Simulation summary

A Li substitutional on Sr (LiSr) in monoclinic SrCa4O5 [C2/m, no. 12] was studied in r2SCAN with HSE06 band edges (remark: further charges may be stable), where its (0/-) defect level above the top of the valence band equals 0.91 eV and its (0/-) defect level below the bottom of the conduction band equals 4.25 eV.
Within HSE, a Sn–vacancy defect pair (SnGa–VO) in monoclinic IGZO [P2/m, no. 10] (alloy with ordered site occupancy) is found to have a (3+/+) defect level above the top of the valence band of 1.10 eV and a (3+/+) defect level below the bottom of the conduction band of 1.88 eV.
Within HSE, a Li substitutional on Zn (LiZn) in chalcopyrite zinc tin nitride is found to have a (0/-) defect level above the top of the valence band of 0.05 eV and a (0/-) defect level below the bottom of the conduction band of 1.12 eV.
Within DD-RSH-CAM, a B-on-S antisite defect (BS) in rhombohedral sodium metathioborate [R-3c, no. 167] (site multiplicity 18, Wyckoff letter e, coordinates 0.88 0 0.25) is found to have a (2+/+) defect level above the top of the valence band of 1.10 eV, a (2+/+) defect level below the bottom of the conduction band of 3.55 eV, a (+/0) defect level above the top of the valence band of 1.47 eV, a (+/0) defect level below the bottom of the conduction band of 3.18 eV, a (0/-) defect level above the top of the valence band of 2.51 eV and a (0/-) defect level below the bottom of the conduction band of 2.14 eV.
Within r2SCAN+rVV10 with HSE06 band edges, an In substitutional on Cd (InCd) in orthorhombic HgCd2Te2Se [Cmc21, no. 36] is found to have a (+/0) defect level above the top of the valence band of 1.00 eV and a (+/0) defect level below the bottom of the conduction band of 0.01 eV.
Within PBE0, a Mg–Mg defect pair (MgB–MgB) in c-boron nitride is found to have a (0/-) defect level above the top of the valence band of 0.90 eV and a (-/2-) defect level above the top of the valence band of 2.26 eV.
Within r²SCAN, interstitial Li in amorphous Hf2Si2O5N2 (mean over sites) (remark: the same calculation in HSE06 failed its lab check in oxides; a learned potential made the glass) is found to have a (+/0) defect level above the top of the valence band of 2.90 eV.
Within r2SCAN+rVV10 with HSE06 band edges, interstitial Te in 3R-MoTe2 [R3m] (remark: further charges may be stable) is found to have a (2+/0) defect level above the top of the valence band of 0.17 eV, a (2+/0) defect level below the bottom of the conduction band of 1.07 eV, a (0/-) defect level above the top of the valence band of 1.09 eV and a (0/-) defect level below the bottom of the conduction band of 0.15 eV.
A P-site vacancy (VP) in o-silicon phosphide (Wyckoff position 4a (0, 0.11, 0.35)) was studied in HSE, where its (+/0) defect level above the top of the valence band equals 0.28 eV, its (+/0) defect level below the bottom of the conduction band equals 1.60 eV, its (0/-) defect level above the top of the valence band equals 0.68 eV and its (0/-) defect level below the bottom of the conduction band equals 1.19 eV.
A Li substitutional on Mg (LiMg) in cubic Mg3ZnO4 [Pm-3m, no. 221] was studied in HSE, where its (0/-) defect level above the top of the valence band equals 0.09 eV and its (0/-) defect level below the bottom of the conduction band equals 4.12 eV.
A N substitutional on O (NO) in orthorhombic HTeO3 [Pna21, no. 33] (Wyckoff position 4a (0.23, 0.0, 0.68)) was studied in r2SCAN+rVV10 with HSE06 band edges, where its (0/-) defect level above the top of the valence band equals 1.07 eV and its (0/-) defect level below the bottom of the conduction band equals 2.89 eV.
Within PBE0, a Sr–Y defect pair (SrHf–YHf) in HZO [Pc, no. 7] (alloy with ordered site occupancy) is found to have a (0/-) defect level above the top of the valence band of 1.24 eV and a (-/3-) defect level above the top of the valence band of 1.84 eV.